First-principles data

## Ti2Ni2SnSb (I-42d)
r2SCAN meta-GGA results
CV at 50 K: 30.6 J/(mol K)
CV at 100 K: 85.8 J/(mol K)
CV at 200 K: 127.8 J/(mol K)
CV at 298 K: 139.2 J/(mol K)
CV at 600 K: 147.0 J/(mol K)
CV at 1000 K: 148.8 J/(mol K)

## BiPdSbO6 (P-31c)
r2SCAN meta-GGA results
CV at 50 K: 31.5 J/(mol K)
CV at 100 K: 72.0 J/(mol K)
CV at 200 K: 133.2 J/(mol K)
CV at 298 K: 170.1 J/(mol K)
CV at 600 K: 207.9 J/(mol K)
CV at 1000 K: 217.8 J/(mol K)

## Sc3Hf3MnTe2 (P-62m)
r2SCAN meta-GGA results
energy above the convex hull: 57 meV per atom
atomisation energy per atom: 4.91 eV per atom
density of states at the Fermi level: 0.65 per eV per atom
bare Sommerfeld coefficient: 13.86 mJ/(mol K²)
mass per unit volume: 8.28 g/cc
formation energy with SOC: -0.577 eV per atom

## Mo2Ag3Co3 (Amm2)
PBEsol+DMFT results
coefficient of the T-linear term in the electronic heat capacity: 26.416 mJ/(mol K²)

## CdZnS2 (Pna21)
r2SCAN meta-GGA results
CV at 50 K: 29.6 J/(mol K)
CV at 100 K: 56.0 J/(mol K)
CV at 200 K: 82.8 J/(mol K)
CV at 298 K: 91.2 J/(mol K)
CV at 600 K: 97.6 J/(mol K)
CV at 1000 K: 98.8 J/(mol K)

## a-In0.65W0.18Ge0.11Si0.06O1.86
r2SCAN+rVV10 results
remark: a learned potential made the glass
vibrational entropy S_vib at 300 K: 2.59 k_B per atom
zero-point energy per atom: 69.0 meV per atom

## VMoB4 (Immm)
r2SCAN meta-GGA results
energy above the convex hull: 94 meV per atom
atomisation energy per atom: 6.36 eV per atom
density of states at the Fermi level: 0.42 per eV per atom
bare Sommerfeld coefficient: 5.88 mJ/(mol K²)
mass per unit volume: 6.36 g/cc

## NbIr7 (Fm-3m)
PBEsol+DMFT results
coefficient of the T-linear term in the electronic heat capacity: 14.976 mJ/(mol K²)

## Ba4Sr3Ca2 (C2/m)
r2SCAN meta-GGA results
energy above the convex hull: 27 meV per atom
atomisation energy per atom: 1.96 eV per atom
density of states at the Fermi level: 0.75 per eV per atom
bare Sommerfeld coefficient: 15.93 mJ/(mol K²)
mass per unit volume: 2.89 g/cc

## AgGaTe2 (P-4m2)
DFT (PBEsol) results
lowest zone-center optical phonon frequency (negative if imaginary): 37.02 cm⁻¹
average linear thermal expansion coefficient at 300 K: 6.309 ×10⁻⁶ K⁻¹
Grüneisen coefficient at a temperature of 300 K: 0.689
CP(T = 300 K): 97.04 J/(mol K)
S(298.15 K): 178.24 J/(mol K)
experiment: AgGaTe2 (I-42d): linear thermal expansion coefficient 4.2 10⁻⁶/K, standard entropy 186.8 J/(mol K) (298 K, EMF)

## Y3Ti2Al9 (Immm)
r2SCAN meta-GGA results
energy above the convex hull: 88 meV per atom
atomisation energy per atom: 4.31 eV per atom
density of states at the Fermi level: 0.36 per eV per atom
bare Sommerfeld coefficient: 11.9 mJ/(mol K²)
mass per unit volume: 3.65 g/cc

## Ti2S (P63/mmc)
PBEsol+DMFT results
coefficient of the T-linear term in the electronic heat capacity: 5.403 mJ/(mol K²)